First-principles data

At the r2SCAN meta-GGA level, CaMg3O12Si4 (C2, monoclinic) (remark: signs depend on the cell's orientation) shows a piezo coefficient d14 of 1.9 pC/N, a piezo coefficient d16 of 0.7 pC/N, a piezo coefficient d21 of 0.2 pC/N, a piezo coefficient d22 of 2.2 pC/N, a piezo coefficient d23 of -1.0 pC/N and a piezo coefficient d25 of 2.2 pC/N.
According to r2SCAN and HSE06, AlNiS7Y3 (P6_3, hexagonal) (remark: signs depend on the cell's orientation) has a piezo coefficient d14 of 0.3 pC/N, a piezo coefficient d15 of 2.5 pC/N, a piezo coefficient d31 of 2.6 pC/N and a piezo coefficient d33 of -9.7 pC/N.
According to r2SCAN meta-GGA, Ag3S4Sb (I-42m, tetragonal) (remark: signs depend on the cell's orientation) has a piezo coefficient d14 of -28.1 pC/N and a piezo coefficient d36 of -12.8 pC/N.
At the r2SCAN+rVV10 and r2SCAN level, AgGaMgSe3 (Cm, monoclinic) (remark: signs depend on the cell's orientation) shows a piezo coefficient d31 of 2.0 pC/N, a piezo coefficient d32 of -2.2 pC/N, a piezo coefficient d33 of 0.3 pC/N and a piezo coefficient d35 of 5.0 pC/N.
At the r2SCAN+rVV10 and r2SCAN level, Ag3InAl2Se6 (I-4) (remark: signs depend on the cell's orientation) shows a piezo coefficient d14 of -20.5 pC/N, a piezo coefficient d15 of 0.7 pC/N, a piezo coefficient d31 of 0.9 pC/N and a piezo coefficient d36 of -5.9 pC/N.
At the r2SCAN+rVV10 and r2SCAN level, Cl3NbO (P-42_1m, tetragonal) (remark: signs depend on the cell's orientation) shows a piezo coefficient d14 of 0.0 pC/N and a piezo coefficient d36 of 2.2 pC/N.
According to r2SCAN+rVV10 and r2SCAN, Ga3AsTe2Se (Cm) (remark: signs depend on the cell's orientation) has a piezo coefficient d31 of 0.1 pC/N, a piezo coefficient d32 of 1.3 pC/N, a piezo coefficient d33 of 0.9 pC/N and a piezo coefficient d35 of 0.4 pC/N.
At the r2SCAN+rVV10 and r2SCAN level, AsLaSrTe (R3m, rhombohedral) (remark: signs depend on the cell's orientation) shows a piezo coefficient d15 of -3.6 pC/N, a piezo coefficient d22 of 0.6 pC/N, a piezo coefficient d31 of -1.1 pC/N and a piezo coefficient d33 of 1.9 pC/N.
At the r2SCAN meta-GGA level, Ga3InO6 (Cm, monoclinic) (remark: signs depend on the cell's orientation) shows a piezo coefficient d31 of 1.8 pC/N, a piezo coefficient d32 of 4.8 pC/N, a piezo coefficient d33 of 2.9 pC/N and a piezo coefficient d35 of -11.1 pC/N.
At the r2SCAN meta-GGA level, LuO3Y (C2, monoclinic) (remark: signs depend on the cell's orientation) shows a piezo coefficient d14 of -0.2 pC/N, a piezo coefficient d16 of -0.5 pC/N, a piezo coefficient d21 of -0.2 pC/N, a piezo coefficient d22 of 0.0 pC/N, a piezo coefficient d23 of -0.1 pC/N and a piezo coefficient d25 of 0.1 pC/N.
At the r2SCAN meta-GGA level, AsCuGa2Se2 (Cmc2_1, orthorhombic) (remark: signs depend on the cell's orientation) shows a piezo coefficient d15 of 1.8 pC/N, a piezo coefficient d24 of 7.9 pC/N, a piezo coefficient d31 of 0.4 pC/N, a piezo coefficient d32 of 1.2 pC/N and a piezo coefficient d33 of -4.8 pC/N.
At the r2SCAN+U level, SrNiTeO6 (P312) (remark: signs depend on the cell's orientation) shows a piezo coefficient d14 of -4.4 pC/N and a piezo coefficient d22 of -3.1 pC/N.